Simulation summary

Compound & Symmetry & Case & Functional & Remark & Result \\
\hline
AsCuSSi & R3m, #160 & - & r2SCAN + spin-orbit coupling & The undoped crystal's own electrons and holes change the coefficient by 10 μV/K or more up to 10¹⁹ per cm³ at 600 K and up to 10²⁰ at 900 K, and the second set's often at heavier doping and lower temperature too. Those values, of which some even have their sign reversed, hang on the gap, and on giving electrons and holes the same relaxation time. r2SCAN usually makes a gap too narrow. HSE06 gives these bands a gap of 0.99 eV & undoped Seebeck coefficient with scattering by density of states (300 K) -456 μV/K; undoped Seebeck coefficient with scattering by density of states (600 K) -263 μV/K; undoped Seebeck coefficient with scattering by density of states (900 K) -196 μV/K \\
AgBi$_2$LiS$_4$ & P2/m, #10 & Bi monovacancy (V$_\text{Bi}$), site 1e at 0.5 0.5 0, in the growth that favours it most & r2SCAN with HSE06 band edges & - & formation energy with Fermi level in mid gap -0.44 eV \\
HfTiMo & Amm2 & - & r2SCAN & - & largest spin moment within a sphere 0.39 μB \\
Au$_2$Ga$_3$Pd & Pmc2$_1$, #26 & - & r2SCAN & - & nearest neighbours (Au–Ga) 2.56 Å; nearest neighbours (Pd–Ga) 2.60 Å \\
B$_2$Fe$_2$Rh$_5$Zn & P4/mbm, #127 & - & r2SCAN & - & states at the Fermi level 0.35 per eV per atom \\
CoHSiSr & P4/nmm, #129 & - & r2SCAN & - & magnetic moment 0.00 μB/atom \\
HfO$_8$SrV$_2$ & C2/m, #12 & +1.5% uniaxial strain along [001] & r2SCAN & without LO-TO splitting & highest zone-center phonon 971 cm-1 \\
HfNbPdTi & P4mm, #99 & - & r2SCAN & - & electrons per atom (filled shells, Hf 5d) 3.0; band centre from the Fermi level (filled shells, Hf 5d) -2.02 eV; electrons per atom (filled shells, Ti 3d) 2.8; band centre from the Fermi level (filled shells, Ti 3d) -1.43 eV; electrons per atom (filled shells, Nb 4d) 4.5; band centre from the Fermi level (filled shells, Nb 4d) -1.52 eV \\